Computed values

[rev-vdW-DF2] 1T-TiSeS: volume of the conventional unit cell = 60.72 Å³, number of atoms in the cell = 3
[r²SCAN+rVV10] PS2 in P21: volume of the conventional unit cell (24 atoms) = 534.0 Å³, volume per atom = 22.25 Å³
[PET-OMAD-S (machine-learned potential)] BaPbSn2O6 in P4/mmm: unit-cell volume = 137.9 Å³, number of formula units Z = 1
[PET-OMat-S (machine-learned potential)] PbCdSTe in P4/mmm, no. 123: volume of the conventional unit cell (Z = 1) = 115.3 Å³